{"compound": "Sn3Sb", "space_group": "P4/mmm", "method": "r²SCAN+rVV10", "number of electrons in occupied 5s states per Sn atom": 1.5, "occupied Sn 5s band center relative to the Fermi level [eV]": -6.94, "number of electrons in occupied 5p states per Sn atom": 2.4, "occupied Sn 5p band center relative to the Fermi level [eV]": -3.13, "number of electrons in occupied 5s states per Sb atom": 1.7, "occupied Sb 5s band center relative to the Fermi level [eV]": -9.13}